Calculated properties

NpCuFrTe₃ [#11] by r²SCAN+rVV10 → volume of the conventional unit cell 445.1 Å³, number of atoms in the cell 12
AlGaPAs [#160] by PET-OMAD-S (machine-learned potential) → volume of the conventional unit cell (hexagonal axes) 258.1 Å³, number of formula units Z 3
AlBAs2 [R3m] by PW91 → volume of the conventional unit cell (hexagonal axes, 12 atoms) 224.2 Å³, volume per atom 18.68 Å³
NpLaLi₂F₈ [#82] by r²SCAN+U → volume of the conventional unit cell (Z = 2) 325.9 Å³
B2 ZnMn [#221] by r2SCAN → volume of the conventional unit cell 28.26 Å³, number of atoms in the cell 2, volume per atom 14.13 Å³
MgCdZn3Te5 [Imm2] by PET-MAD-S 1.6 (machine-learned potential) → volume of the conventional unit cell 615.2 Å³, number of formula units Z 2
Cu3BS3 [P63] by HSE06 → volume of the conventional unit cell (14 atoms) 228.6 Å³
AlCuIrTi [#216] by AM05 → volume of the conventional unit cell 219.7 Å³, number of formula units Z 4
TaTl₃Se₄ [#217] by r²SCAN+rVV10 → volume of the conventional unit cell (Z = 2) 488.0 Å³
Bi₂YO₄At [#123] by r2SCAN → volume of the conventional unit cell 151.6 Å³, number of formula units Z 1
Zr₆CN₅ [#12] by LDA → volume of the conventional unit cell 282.9 Å³, number of atoms in the cell 24
Bi₃RhCa₃ [#11] by r2SCAN → volume of the conventional unit cell (Z = 2) 424.6 Å³, volume per atom 30.33 Å³
AlInCu₂O₄ [#10] by MACE-MPA-0 (machine-learned potential) → volume of the conventional unit cell 98.17 Å³, number of atoms in the cell 8
Hf2CAs [P63/mmc] by HSE06 → volume of the conventional unit cell 126.5 Å³, number of atoms in the cell 8
CdMgI₄ [#164] by r²SCAN+rVV10 → volume of the conventional unit cell 210.7 Å³, number of formula units Z 1
ordered Hf₀.₅Zr₀.₅O₂ [#4] by r²SCAN+rVV10 → volume of the conventional unit cell 134.0 Å³, number of atoms in the cell 12
HfAl₂MgO₆ [#155] by r²SCAN+rVV10 → volume of the conventional unit cell (hexagonal axes, 30 atoms) 278.7 Å³
CuFr₅O₂Se [#123] by r2SCAN → volume of the conventional unit cell 348.5 Å³, number of formula units Z 1
Ir₂Si [#62] by r2SCAN → volume of the conventional unit cell (Z = 4) 161.4 Å³
Zn₄AuAg₃La₂ [#115] by r2SCAN → volume of the conventional unit cell 209.0 Å³, number of atoms in the cell 10
MoHfSe₂Te₂ [#164] by rVV10 → volume of the conventional unit cell 155.6 Å³, number of formula units Z 1
ScSrC₃ [#12] by r²SCAN+rVV10 → volume of the conventional unit cell (Z = 4) 290.0 Å³, volume per atom 14.50 Å³
AgTlRbCl₆ [#5] by r²SCAN+rVV10 → volume of the conventional unit cell 553.3 Å³, number of atoms in the cell 18
AlAs by PBE+D3(BJ) → volume of the conventional unit cell 182.5 Å³, number of formula units Z 4
ZrLiGe [#129] by r2SCAN → volume of the conventional unit cell (Z = 2) 105.5 Å³, volume per atom 17.59 Å³
Ba2CoZnO2Se2 [P3m1] by r2SCAN (remark: not the ground state) → volume of the conventional unit cell 181.9 Å³, number of atoms in the cell 8
Ba₅GeN₂ [#55] by r2SCAN → volume of the conventional unit cell 1055 Å³, number of atoms in the cell 32, volume per atom 32.98 Å³
CuK₂P [#63] by PBE → volume of the conventional unit cell 429.8 Å³, number of formula units Z 4
Sc2AuAl3 [P3m1] by PET-MAD-S 1.6 (machine-learned potential) → volume of the conventional unit cell 111.0 Å³, number of atoms in the cell 6, volume per atom 18.50 Å³
Pt₂IrMo [#12] by r2SCAN → volume of the conventional unit cell 717.6 Å³, number of formula units Z 12
Li₂GeC₃I₄ [#164] by r²SCAN+rVV10 → volume of the conventional unit cell 508.2 Å³, number of formula units Z 2
ZnSnPbTe₃ [#107] by HSEsol+SOC → volume of the conventional unit cell (12 atoms) 353.0 Å³, volume per atom 29.42 Å³